Simulation summary

formula	symmetry	case	functional	incompressibility [GPa]	measured
rock-salt barium monoselenide	Fm-3m, #225	at a pressure of 1 GPa	PBEsol	45	BaSe (rock-salt, Fm-3m) at ambient pressure: bulk modulus 36 GPa
Ta2WSi6	C222	-	PET-OMAD-S (machine-learned potential)	190	-
tetragonal In2SbAs	P-4m2, #115	-	r2SCAN	49	-
wurtzite MgTe	P63mc	-	r2SCAN	37	-
rutile tin(IV) oxide	-	-	optB88-vdW	160	bulk modulus 203 GPa (rutile)
Al2Ta6O11	P-3m1	-	r2SCAN	225	-
Ti4CN3	Pm-3m	-	PBEsol	295	-
monoclinic Ag2TeS3	Cc, #9	-	r²SCAN+rVV10	31	-